InPt5P (100) [No. 123], terminated by Pt3P over Pt2In and, on the other side, terminated by Pt2In over Pt3P by r2SCAN meta-GGA → mean surface energy 1.74 J/m², mean tensile surface stress averaged over directions 2.4 N/m
Ga2Pd3NiLa2 (10-11) [No. 156], terminated by Ga over La and, on the other side, terminated by La over Pd and Pd by r2SCAN meta-GGA → mean surface energy 1.26 J/m², mean tensile surface stress averaged over directions 1.1 N/m
filled skutterudite Fe4PrSb12 (110), terminated by Sb over 2 Sb and, on the other side, terminated by 2 Sb over Fe2Sb2 by r2SCAN meta-GGA → mean surface energy 0.81 J/m², mean tensile surface stress averaged over directions 0.1 N/m
ordered Mg0.5Zn0.5SiAs2 (001) [No. 82], terminated by half a layer of As over ZnSi and, on the other side, terminated by half a layer of As over MgSi by r2SCAN meta-GGA → mean surface energy 0.99 J/m², filled surface states above valence top 0.28 eV, empty surface states below conduction bottom 0.53 eV, mean tensile surface stress averaged over directions 1.2 N/m
Mo2WV (111) [No. 225], terminated by Mo over W and, on the other side, terminated by V over Mo by r2SCAN meta-GGA → mean surface energy 3.44 J/m², mean tensile surface stress averaged over directions 1.2 N/m
ordered AgAlTe0.5S1.5 (20-1) [No. 5], terminated by S over Al and, on the other side, terminated by Ag over S by r2SCAN meta-GGA → mean surface energy 0.44 J/m², mean tensile surface stress averaged over directions -0.3 N/m
MgCa14Ba (001) [No. 38], terminated by BaCa2Mg over 4 Ca and, on the other side, terminated by 4 Ca over 4 Ca and 4 Ca by r2SCAN meta-GGA → mean surface energy 0.45 J/m², mean tensile surface stress averaged over directions 0.1 N/m
HfSc5N4 (001) [No. 12], terminated by Sc over N and Sc and, on the other side, terminated by Sc over Sc and N by r2SCAN meta-GGA → mean surface energy 1.78 J/m², mean tensile surface stress averaged over directions 0.9 N/m
open-framework elemental silicon (Si24), (010) facet, terminated by Si over Si and, on the other side, terminated by Si over Si and Si by r2SCAN meta-GGA → mean surface energy 1.49 J/m², mean tensile surface stress averaged over directions 0.1 N/m [measured: Si (Fd-3m): surface energy = 1.23 J/m² ({111} implied)]
Hf4C3N (10-11) [No. 166], terminated by Hf over C, Hf, C, Hf and C and, on the other side, terminated by N over Hf by r2SCAN meta-GGA → mean surface energy 4.20 J/m², mean tensile surface stress averaged over directions -2.0 N/m
ordered Hf0.875Zr0.125O2 (001) [No. 1], terminated by 2 O over 2 O and HfZr and, on the other side, terminated by 2 O over 2 O, 2 Hf, 2 Hf, 2 O, 2 O, 2 O, 2 O and 2 Hf by r2SCAN meta-GGA → mean surface energy 1.67 J/m², filled surface states above valence top 0.41 eV, mean tensile surface stress averaged over directions 2.0 N/m
Al2CuAgS4 (001) [No. 121], terminated by Ag (out of AgCu) over 2 S and, on the other side, terminated by Cu (out of AgCu) over 2 S by r2SCAN meta-GGA → mean surface energy 0.46 J/m², mean tensile surface stress averaged over directions -0.3 N/m
Co2K6O5 (110) [No. 136], terminated by K6Co2O6 over K and, on the other side, terminated by K over CoO2 by r2SCAN+U (remark: The ionisation energy lies outside the usual range, so it may be wrong) → mean surface energy 0.39 J/m², filled surface states above valence top 0.24 eV, empty surface states below conduction bottom 1.13 eV, mean tensile surface stress averaged over directions 0.5 N/m
ordered Mg0.25Cd0.5Zn0.25Se (102) [No. 82], terminated by Se over MgCd2ZnSe3 and, on the other side, terminated by MgCd2ZnSe3 over Se by r2SCAN+rVV10 → mean surface energy 0.53 J/m², mean tensile surface stress averaged over directions 0.2 N/m
InHgAsSe (10-11) [No. 160], terminated by Se over In and, on the other side, terminated by Hg over As by r2SCAN+rVV10 → mean surface energy 0.59 J/m², mean tensile surface stress averaged over directions 0.1 N/m
Ta5B6 [Cmmm], (001) surface, ending in Ta3B2 over Ta2B4 and, on the other side, ending in Ta2B4 over Ta3B2 by r2SCAN meta-GGA → mean surface energy 4.06 J/m², mean tensile surface stress averaged over directions 2.4 N/m
half-Heusler PtDySb (100), terminated by Pt over DySb and, on the other side, terminated by DySb over Pt by r2SCAN meta-GGA → mean surface energy 1.30 J/m², mean tensile surface stress averaged over directions 0.1 N/m
VCrCa2O7 (20-1) [No. 8], terminated by O over 2 O and, on the other side, terminated by 2 O over O by r2SCAN+U → mean surface energy 0.56 J/m², filled surface states above valence top 0.29 eV, mean tensile surface stress averaged over directions 0.5 N/m
CuAu-ordered GaAs0.5P0.5 (100) [No. 115], terminated by GaAs over GaP and, on the other side, terminated by GaP over GaAs by r2SCAN meta-GGA → mean surface energy 0.80 J/m², empty surface states below conduction bottom 0.39 eV, mean tensile surface stress averaged over directions 0.6 N/m
ordered GeTe0.875Se0.125 (11-20) [No. 160], terminated by Ge over Ge2Te4 and, on the other side, terminated by Ge4Te3Se over Ge by r2SCAN+rVV10 → mean surface energy 0.49 J/m², mean tensile surface stress averaged over directions 0.5 N/m
PdSrGe3 (101) [No. 107], terminated by Ge over Pd and, on the other side, terminated by Sr over Ge by r2SCAN meta-GGA → mean surface energy 0.94 J/m², mean tensile surface stress averaged over directions 1.2 N/m